First-principles data

Within derived from AMSET without the carriers' screening of phonons (r2SCAN's bands fitted to HSE06's, with spin-orbit coupling), and from the phonons' Boltzmann equation (r2SCAN+U), Sr4Cu2O7 [P2_1/c, #14] is found to have a ZT_max (p-type, T = 600 K, κph scaled from 300 K) of 0.0473.